Simulation summary

r2SCAN+rVV10 predicts that SrLa₃Se₄ [Cmmm] (remark: metallic, and in good metals electrons carry most of the heat) has a bulk/shear modulus ratio of 1.85, a P-wave velocity VP of 4.42 km/s, a transverse speed of sound of 2.48 km/s, an average sound velocity of 2.76 km/s, a Debye temperature θD of 269 K and a minimum phonon thermal conductivity of 0.56 W/(m·K).